InGa7Sb8 (space group F-43m), electrons by HSE06 + spin-orbit coupling → Seebeck coefficient at 300 K (doping 1e+18 per cm³) -110 μV/K, Seebeck coefficient at 300 K (doping 1e+19 per cm³) -53 μV/K, Seebeck coefficient at 300 K (doping 1e+20 per cm³) -74 μV/K
Li2VHO2 (space group P-3m1, No. 164) by r2SCAN shifted to the HSE06 gap → refractive index at 589 nm (across c) 2.67, refractive index at 589 nm (along c) 1.88